Computed values

| crystal | space group | system | method | remark | result |
|---|---|---|---|---|---|
| tetragonal Sr₃Ga₂O₆ | I4/mmm | for T = 600 K | r2SCAN | - | κL,a 3.3 W m-1 K-1; κph ∥ b 3.3 W m-1 K-1; lattice part of the thermal conductivity along c 2.5 W m-1 K-1 |
| tetragonal MgGaN | P4/nmm | for T = 300 K | r2SCAN | metallic, and in good metals electrons carry most of the heat; the lattice part leaves out scattering by electrons, so may be too high | lattice thermal conductivity κL 9.5 W m-1 K-1; isotope-pure lattice thermal conductivity (LTC) 9.7 W m-1 K-1; lattice thermal conductivity at a grain size of 100 nm 6.9 W m-1 K-1; lattice contribution to the thermal diffusivity 3.5 mm²/s; CV 2.70 MJ/(m³ K); heat-capacity-weighted mean anharmonic linewidth relative to frequency (%) 1.8 |
| Bi2CuIrO8 | Cmmm | at 300 K | r2SCAN | metallic, and in good metals electrons carry most of the heat; the lattice part leaves out scattering by electrons, so may be too high | κL,a 7.6 W m-1 K-1; κph ∥ b 6.9 W m-1 K-1; lattice part of the thermal conductivity along c 5.7 W m-1 K-1 |
| β-AlH₃ | - | for T = 600 K | r2SCAN | - | lattice thermal conductivity κL 12 W m-1 K-1; isotope-pure lattice thermal conductivity (LTC) 12 W m-1 K-1; lattice thermal conductivity at a grain size of 100 nm 8.5 W m-1 K-1; lattice contribution to the thermal diffusivity 4.9 mm²/s; CV 2.42 MJ/(m³ K); heat-capacity-weighted mean anharmonic linewidth relative to frequency (%) 3.5 |
| triclinic Gd₃NbO₇ | P1̄ | for T = 300 K | r2SCAN | - | lattice thermal conductivity κL 2.4 W m-1 K-1; isotope-pure lattice thermal conductivity (LTC) 2.4 W m-1 K-1; lattice thermal conductivity at a grain size of 100 nm 1.9 W m-1 K-1; lattice contribution to the thermal diffusivity 1.0 mm²/s; CV 2.43 MJ/(m³ K); heat-capacity-weighted mean anharmonic linewidth relative to frequency (%) 4.5 |
| tetragonal Cs₄K₂CuSi₂O₈ | P4₂/mnm | for T = 300 K | r2SCAN | - | lattice thermal conductivity κL 0.96 W m-1 K-1; isotope-pure lattice thermal conductivity (LTC) 0.97 W m-1 K-1; lattice thermal conductivity at a grain size of 100 nm 0.84 W m-1 K-1; lattice contribution to the thermal diffusivity 0.57 mm²/s; CV 1.69 MJ/(m³ K); heat-capacity-weighted mean anharmonic linewidth relative to frequency (%) 5.0 |
| güggenite (Cu₂MgO₃) | - | for T = 300 K | r2SCAN | - | κL,a 22 W m-1 K-1; κph ∥ b 18 W m-1 K-1; lattice part of the thermal conductivity along c 13 W m-1 K-1 |
| tetragonal CuGaRhO₄ | P4₁22 | for T = 600 K | r2SCAN | - | lattice thermal conductivity κL 2.6 W m-1 K-1; isotope-pure lattice thermal conductivity (LTC) 2.6 W m-1 K-1; lattice thermal conductivity at a grain size of 100 nm 2.0 W m-1 K-1; lattice contribution to the thermal diffusivity 0.72 mm²/s; CV 3.65 MJ/(m³ K); heat-capacity-weighted mean anharmonic linewidth relative to frequency (%) 5.8 |